Simulation summary

MACE-MPA-0 (machine-learned potential) run on K2GeH6 (#225), lattice parameters set to K2SiH6 values finished: lowest zone-center optical phonon frequency (negative if imaginary) = 109.2 cm-1